First-principles data

compound	space group	functional	bulk resistivity times mean free path along the axis where the product is largest [×10⁻¹⁶ Ω m²]
ScCuSi2	Cmcm	r²SCAN	55.7